When Ru3Co intermetallic (Immm, no. 71) is calculated with r²SCAN, the cell volume (Z = 2) is 107.0 Å³ and the volume per atom is 13.38 Å³. We ran GGA-PBE on Ba3In2O12SrTa2 (I4mm, no. 107) and found that its cell volume is 589.6 Å³ and its number of formula units Z is 2. When Co3CuAl2 (P3m1) is calculated with GGA-PBEsol, the cell volume is 69.83 Å³ and the number of formula units Z is 1. When ordered Hg0.25Mg0.75S (R3m, no. 160) is calculated with r2SCAN+SOC, the cell volume (hexagonal axes, 24 atoms) is 562.4 Å³ and the volume per atom is 23.43 Å³. When Zn2SSe (Pmn21) is calculated with LDA, the cell volume is 159.4 Å³ and the number of atoms in the cell is 8. When lead cadmium sulfide (PbCd4S5) (I4/mmm, no. 139) is calculated with r²SCAN, the cell volume (20 atoms) is 432.6 Å³. When hafnium vanadium chromium carbide (HfV2CrC4) (R3m, no. 160) is calculated with SevenNet-l3i5 (machine-learned potential), the cell volume (hexagonal axes) is 231.9 Å³ and the number of formula units Z is 3. We ran r²SCAN on Ru3Ga intermetallic (C2/m, no. 12) and found that its cell volume is 217.9 Å³ and its number of formula units Z is 4. We ran r²SCAN on tungsten molybdenum silicide (WMoSi3) (P4/nmm, no. 129) and found that its cell volume is 136.0 Å³ and its number of formula units Z is 2. We ran r²SCAN on Zr4Sb5 (P63/mcm) and found that its cell volume is 420.5 Å³ and its number of formula units Z is 2. When PtCoCu2 intermetallic (R3m, no. 160) is calculated with optB88-vdW, the cell volume (hexagonal axes) is 155.1 Å³ and the number of atoms in the cell is 12. We ran PET-MAD-S 1.6 (machine-learned potential) on hafnium zirconium aluminum nitride (HfZr2Al2N5) (R-3m, no. 166) and found that its cell volume (hexagonal axes, Z = 3) is 318.0 Å³. When BaHfS3 (P3m1) is calculated with optB88-vdW, the cell volume (Z = 1) is 127.7 Å³. We ran r2SCAN+D3(BJ) on ordered ZrTe0.5Se0.5 (Imma, no. 74) and found that its cell volume is 375.2 Å³ and its number of atoms in the cell is 16. When KMg2Au3 (P6/mmm) is calculated with r²SCAN, the cell volume is 135.5 Å³ and the number of atoms in the cell is 6. When TaPt2Ni intermetallic (I-4m2, no. 119) is calculated with GGA-PBEsol, the cell volume (8 atoms) is 114.7 Å³. When C5NTi6 (C2/m, no. 12) is calculated with PET-OMat-S (machine-learned potential), the cell volume is 242.0 Å³ and the number of formula units Z is 2. When SrRuIrGa2 intermetallic (I-4m2, no. 119) is calculated with r2SCAN+SOC, the cell volume (Z = 2) is 192.0 Å³. When rubidium lanthanum manganese oxide (RbLa2Mn2O7) (I4/mmm, no. 139) is calculated with r²SCAN, the cell volume is 308.4 Å³ and the number of atoms in the cell is 24. We ran r2SCAN+rVV10 on orthorhombic Bi2Se3 (Pnma) and found that its cell volume (20 atoms) is 603.8 Å³ and its volume per atom is 30.19 Å³. We ran r2SCAN+rVV10 on yttrium copper selenide (YCuSe2) (P3m1, no. 156) and found that its cell volume (4 atoms) is 91.00 Å³ and its volume per atom is 22.75 Å³. When W2Rh9Cu (P4/mmm) is calculated with r²SCAN, the cell volume (12 atoms) is 166.2 Å³ and the volume per atom is 13.85 Å³. We ran rev-vdW-DF2 on zirconium vanadium tin selenide (ZrVSnSe6) (P3m1, no. 156) and found that its cell volume (Z = 1) is 213.8 Å³. We ran r2SCAN+rVV10 on Be2SnSiP4 (I-4) and found that its cell volume is 289.8 Å³, its number of formula units Z is 2 and its volume per atom is 18.11 Å³.